Simulation summary

Q: What does r2SCAN meta-GGA give for Ca2Pd2P (C2/c)?
A: The CIELAB lightness is 73, the colour parameter a* is 3, the b* coordinate in CIELAB colour space is -1 and the C*ab is 3.

Q: What does r2SCAN meta-GGA give for ScAg2Al3 (P6/mmm)?
A: The lowest zone-center optical phonon frequency (negative if imaginary) is 29.20 cm⁻¹.

Q: What does r2SCAN meta-GGA give for Al2NbV (I4/mmm)?
A: The ΔEf is -0.31 eV/atom.

Task: estimate the r2SCAN meta-GGA result for a random substitutional alloy of Hf0.233Zr0.767N (Fm-3m).
Answer: mixing enthalpy -3.8 meV/atom, mixing enthalpy interaction parameter -0.043 eV per shared site, density 8.72 g/cm3 and excess volume relative to Vegard's law 0.1 %

Task: estimate the r²SCAN+rVV10 result for CeClS (P2_1/c).
Answer: electron effective mass m* 18.00 m_0

Task: estimate the r²SCAN+U+rVV10 result for C2H10MoN2O10S2 (C2/c).
Answer: modulus of rigidity 16.8 GPa, tensile modulus 42.4 GPa, Poisson's coefficient ν 0.26, density 2.61 g/cm3, B 28.1 GPa and universal elastic anisotropy (AU) 1.9

Task: estimate the r²SCAN+rVV10 result for hexagonal Sb2Te (P-3m1).
Answer: volume per atom 31.8 Å^3/atom

Q: What does r²SCAN+rVV10 give for double perovskite LiO6ReSr2 (I4/m)?
A: The modulus of rigidity is 43 GPa and the tensile modulus is 114 GPa.

Task: estimate the r²SCAN+rVV10 result for ordered Mg0.5Zn0.5Te (P3m1).
Answer: phonon free energy Fph(50 K) 25 meV/atom, phonon free energy Fph(100 K) 19 meV/atom, phonon free energy Fph(200 K) -6 meV/atom, phonon free energy Fph(298 K) -41 meV/atom, phonon free energy Fph(600 K) -195 meV/atom and phonon free energy Fph(1000 K) -458 meV/atom

Task: estimate the r²SCAN+rVV10 result for O3PtSe (P2_1/m).
Answer: ΔEf -0.62 eV/atom

Task: estimate the PBE0 result for Al_Hf–La_Hf in m-HfO2 (remark: the host may rearrange around Al_Hf–La_Hf(0)).
Answer: transition level ε(0/2−) measured from the VBM 2.02 eV

Task: estimate the r2SCAN meta-GGA result for Ag2CoLa3 (Cmmm).
Answer: elastic constant C11 102 GPa, elastic constant C12 44.9 GPa, elastic constant C13 28.4 GPa, elastic constant C22 82.8 GPa, elastic constant C23 41.6 GPa and elastic constant C33 52.6 GPa

Task: estimate the r2SCAN meta-GGA result for N4TaTi3 (Pm-3m) (T = 600 K).
Answer: median MFP of heat-carrying phonons 27 nm, thermal-conductivity-weighted median phonon group velocity 3.8 km s⁻¹ and κ-weighted median phonon relaxation time 8.2 ps

Task: estimate the HSE06 hybrid DFT result for Ca2AuZn3 (Cm).
Answer: D(E) averaged from about 0.2 eV below to about 0.2 eV above EF 0.461 states/eV per atom

Task: estimate the r2SCAN meta-GGA result for Pd7Pt3Cu2 (P2/m).
Answer: Pd-projected spin moment magnitude from a calculation with spin-orbit coupling 0.04 μ_B, Pt-projected spin moment magnitude from a calculation with spin-orbit coupling 0.04 μ_B and spin contribution to the total magnetic moment with SOC 0.40 μB per formula unit

Q: What does DFT (PBEsol) give for AgRu5W4 (C2/m) (remark: without LO-TO splitting)?
A: The highest optical phonon frequency at Γ is 243 cm⁻¹.

Task: estimate the r2SCAN meta-GGA result for B6C (R-3m).
Answer: density 2.54 g/cm3, energy above the convex hull of competing phases 114 meV/atom, E_coh 6.38 eV/atom and total DOS at the Fermi energy 0.11 per eV per atom

Q: What does DFT (PBEsol) give for ScAlN2 (P2/m) (remark: without LO-TO splitting)?
A: The highest optical phonon frequency at Γ is 751 cm⁻¹.

Q: What does r2SCAN meta-GGA give for As4Ir3La2Ru (P-4m2) (remark: metallic, and in good metals electrons carry most of the heat)?
A: The bulk-to-shear modulus ratio is 2.30, the compressional wave velocity is 4.78 km s⁻¹, the transverse speed of sound is 2.51 km s⁻¹, the Debye-averaged speed of sound is 2.80 km s⁻¹, the T_Debye is 315 K and the κ_min is 0.78 W/(m·K).

Q: What does MACE-MPA-0 (machine-learned potential) give for As2MgO6 (P-31m)?
A: The ΔEf is -1.77 eV/atom.

Task: estimate the r²SCAN with HSE06 band edges result for the H_i defect in Cu2S2SiTe2Zn (C2) (defect formation energy minimized over growth conditions).
Answer: midgap formation energy 1.53 eV

Q: What does r²SCAN+rVV10 give for a (001)-oriented AsBi3Se3 surface (P2_1/m) (Se-terminated, with BiAs beneath)?
A: The Δz of surface Se (positive away from the slab center) is 0.02 Å.

Task: estimate the GAM result for CoGe2V (P4/nmm).
Answer: volume per atom 13.1 Å^3/atom

Q: What does r²SCAN+rVV10 give for Pb(111) on HfO2(101) (tetragonal zirconia structure)?
A: The interlayer distance at the interface is 2.75 Å.